First-principles data

La6Fe9Al4As in I4/mcm | DFT (r2SCAN) | formation energy -0.32 eV per atom
monoclinic Co₃B₂ in No. 12 | DFT (r2SCAN) | formation energy -0.17 eV per atom
tetragonal TaAu₄ in No. 139 | MS0 (remark: doubtful: it includes the strain energy of another functional's geometry) | formation energy -0.11 eV per atom
tetragonal Pd₅CuIn₄ in No. 123 | SG4 (remark: doubtful: it includes the strain energy of another functional's geometry) | formation energy -0.47 eV per atom